DFT results

Crystal; Symmetry; Method; Result
Sr3Mg3CdLa; I4mm, #107; r²SCAN; unit cell volume (32 atoms) 1103 Å³
Cs2SeF2Cl4; I4/mmm, #139; DFT-LDA; unit cell volume (18 atoms) 433.1 Å³
GaAlAs2; R3m, #160; PET-OMat-S (machine-learned potential); unit cell volume (hexagonal axes, 24 atoms) 568.1 Å³
Pb2BiNbO6; C2/m, #12; SevenNet-0 (machine-learned potential); "unit cell volume 312.0 Å³; number of atoms in the cell 20"
CsAgF5; C2/m, #12; HSE; "unit cell volume 266.5 Å³; number of atoms in the cell 14"
Cu2TaNbSe4; P3m1, #156; r2SCAN+rVV10; "unit cell volume 148.2 Å³; number of formula units Z 1"
In3GaAs4; Pmm2, #25; PET-MAD-S 1.6 (machine-learned potential); "unit cell volume 215.6 Å³; number of formula units Z 1; volume per atom 26.95 Å³"
caesium hexachloroniobate(V); R-3, #148; PET-MAD-S 1.6 (machine-learned potential); "unit cell volume (hexagonal axes) 713.5 Å³; number of formula units Z 3"
delafossite copper indium oxide; R-3m, #166; vdW-DF3-opt2; "unit cell volume (hexagonal axes) 166.6 Å³; number of atoms in the cell 12; volume per atom 13.88 Å³"
alpha-sodium tetrathioantimonate; -; LAK; unit cell volume (16 atoms) 378.2 Å³
NbReO5Cl2; Cm, #8; r2SCAN+rVV10; unit cell volume (Z = 2) 320.8 Å³
Ag3Sn2Si3P6; I-43m, #217; r²SCAN; unit cell volume (Z = 4) 1127 Å³
Cr3N2; R-3m, #166; r²SCAN; unit cell volume (hexagonal axes, 15 atoms) 130.8 Å³
MnTcOBr4; P2/m; r2SCAN+U+rVV10; "unit cell volume 337.5 Å³; number of formula units Z 2"
C18H10F2N2Se4; P-1, #2; r2SCAN+D3(BJ); "unit cell volume 407.4 Å³; number of atoms in the cell 36; volume per atom 11.32 Å³"
3R-NbS2; R3m; r2SCAN+D3(BJ)-ATM+SOC; unit cell volume (hexagonal axes, Z = 3) 177.1 Å³